Calculated properties

Formula	Space group	System	Theory	Remark	Result
Li4OsH6	R-3c	neutral Os vacancy, 44-atom cell	DFT (LDA)	-	cell spin magnetic moment 2 μ_B; maximum atom-resolved spin moment 0.536 μ_B
R-phase BFO	-	lutetium substitutional on bismuth, 1 in 8	PBEsol+U	-	cell spin magnetic moment 0.001 μ_B; maximum atom-resolved spin moment 4.150 μ_B
ordered In0.5Al0.5P0.5Sb0.5	R3m, #160	magnesium substitutional on indium (next to 4 Sb), 1 in 8	DFT-PBEsol	doubtful	cell spin magnetic moment 0.239 μ_B; maximum atom-resolved spin moment 0.019 μ_B
Ge2 Hf1 O7 Sn1	C2, #5	gallium substitutional on germanium, 16.7% Ga	DFT-PBEsol	-	cell spin magnetic moment 1 μ_B; maximum atom-resolved spin moment 0.205 μ_B
HfGeO4	I41/a	Ir substituting for Hf, 1 in 10	vdW-DF	-	cell spin magnetic moment 1 μ_B; maximum atom-resolved spin moment 0.638 μ_B
Ba2 La2 O12 W2 Zn1	R-3, #148	tantalum substitutional on tungsten, 1 in 4	r2SCAN+rVV10	-	cell spin magnetic moment 0.996 μ_B; maximum atom-resolved spin moment 0.143 μ_B
O8 Sr7 Ta1	I4/mmm, #139	far pair	OFR2	doubtful	cell spin magnetic moment 0.370 μ_B; maximum atom-resolved spin moment 0.233 μ_B
Al1 Ga1 S4 Sr1	P4/nbm, #125	mercury substitutional on aluminum, 1 in 4	DFT (LDA)	doubtful	cell spin magnetic moment 0.000 μ_B; maximum atom-resolved spin moment 0.000 μ_B
wurtzite ZnSe	P63mc	Mo substituting for Zn, 1 in 18	DFT-PBEsol	doubtful: a missing or small moment may come from starting with too little spin, or none	cell spin magnetic moment 0.250 μ_B; maximum atom-resolved spin moment 0.167 μ_B
Ca1 H1 K3 O8 P2	C2/m, #12	silicon substitutional on phosphorus, 1 in 8	r2SCAN+rVV10	-	cell spin magnetic moment 0.979 μ_B; maximum atom-resolved spin moment 0.246 μ_B
Bi2 O6 Sr1	P-31m, #162	magnesium substitutional on bismuth, 1 in 6	r2SCAN+rVV10	-	cell spin magnetic moment 3 μ_B; maximum atom-resolved spin moment 0.468 μ_B
hexagonal InGaO3	P6_3/mmc, #194	rhenium substitutional on gallium, 12.5% Re	TASK	doubtful	cell spin magnetic moment 4 μ_B; maximum atom-resolved spin moment 3.440 μ_B
Fe1 K1 Mo2 O8	P-3m1, #164	neutral vacancy on the oxygen sublattice (1-fold site), 36-atom cell	r2SCAN+rVV10	-	cell spin magnetic moment 13 μ_B; maximum atom-resolved spin moment 3.933 μ_B
wurtzstannite copper zinc silicon selenide	-	arsenic substitutional on zinc, 1 in 4	DFT-r2SCAN	-	cell spin magnetic moment 1 μ_B; maximum atom-resolved spin moment 0.370 μ_B
La2 Na1 Te4 Tl1	P2/m, #10	cadmium substitutional on thallium, 1 in 4	mBEEF	doubtful	cell spin magnetic moment 0.999 μ_B
In2AlP3	P21	neutral In vacancy (site 1 of 2), 24-atom cell	DFT-PBEsol	doubtful: the moment doesn't fit the electron count, so bands are partly filled on this k-mesh	cell spin magnetic moment 0.542 μ_B; maximum atom-resolved spin moment 0.196 μ_B